DFT results

With r²SCAN+rVV10, we obtain for Sr<sub>3</sub>BiN(110) covered by ZrSiS(001) a smallest cross-interface atomic separation of 2.96 Å.
Calculations on PrOCl(001) covered by Nb<sub>2</sub>AlC(0001) with r²SCAN+rVV10 yield a smallest cross-interface atomic separation of 2.55 Å and an interface dipole of 1.09 eV.